{"formula": "Y₄RhSn", "sg": "C2/c, No. 15", "xc": "r²SCAN", "unit-cell volume (24 atoms) [Å³]": 667.0}
{"formula": "GaAl₂P₃", "sg": "C222₁, No. 20", "xc": "GGA-PBEsol", "unit-cell volume (Z = 4) [Å³]": 488.5}
{"formula": "Pb₅SSeTe₃", "sg": "I4mm, No. 107", "xc": "PET-MAD-S 1.6 (machine-learned potential)", "unit-cell volume (20 atoms) [Å³]": 649.6}
{"formula": "Cu₅₄Au₁₁", "sg": "P6̄, No. 174", "xc": "r²SCAN", "unit-cell volume (65 atoms) [Å³]": 819.0}